According to r²SCAN+rVV10, AgF (argentous fluoride) (No. 194) has a conventional cell volume of 55.04 Å³ and a number of formula units Z of 2. According to r²SCAN+rVV10, CrTa2Se6 (C2/m) has a unit-cell volume of 408.4 Å³ and a number of atoms in the cell of 18. According to LDA, xenotime-type scandium orthoarsenate has a unit cell volume of 269.1 Å³ and a number of formula units Z of 4. According to r2SCAN, Pb₂Hg₃SeTe₄ (No. 44) has a unit-cell volume of 738.6 Å³ and a number of formula units Z of 2. According to PBEsol, Mg₃Hg₂Zn₃S₈ (No. 156) has a unit cell volume of 351.4 Å³ and a number of formula units Z of 1. According to PBEsol, Sc₈As₄S₃ (No. 12) has a unit cell volume (Z = 2) of 583.5 Å³ and a volume per atom of 19.45 Å³. At the BLYP level, CoSn-type RhPb shows a conventional cell volume of 138.4 Å³ and a number of atoms in the cell of 6. According to r²SCAN+U, brownmillerite (C4AF) has a volume of the conventional unit cell (Z = 4) of 432.4 Å³.